First-principles data

ScHfSb [P4/nmm] was studied in r2SCAN, where its total spin moment equals 0.00 μB/formula unit. Within r2SCAN+rVV10, FeZr4Ru3Te4 (iron zirconium ruthenium telluride) [No. 215] is found to have a net magnetic moment of 0.00 μB per formula unit. Within HSE06+D3, ScSbS3 [No. 11] is found to have a magnetic moment of 0.00 μB per formula unit. AsOF [No. 144] was studied in r2SCAN, where its magnetic moment equals 0.00 μB per formula unit. Within r2SCAN, BaSnS2 (barium tin sulfide) [No. 14] is found to have a total magnetization of 0.00 μB per formula unit. Within optB86b-vdW, Tl2PdSe2 (thallium palladium selenide) [No. 55] is found to have a net magnetic moment of 0.00 μB per formula unit. Zr4AlAs (zirconium aluminum arsenide) [No. 107] was studied in r2SCAN, where its net magnetic moment equals 0.00 μB per formula unit. Within PBE, CsCu4Au6 [P4/mmm] is found to have a magnetic moment of 0.00 μB/formula unit. B6P [No. 166] was studied in r2SCAN+rVV10, where its total magnetic moment per formula unit equals 0.00 μB. Within PBEsol+SOC, the Co-Rh-Au compound CoRhAu [No. 129] (remark: another spin order may be lower) is found to have a magnetic moment per formula unit of 2.03 μB. Ba2ScGaO5 [Imma] was studied in LDA, where its total magnetic moment equals 0.00 μB/formula unit. Sc4Te4Se [No. 87] was studied in r2SCAN+rVV10, where its net magnetic moment equals 0.00 μB per formula unit.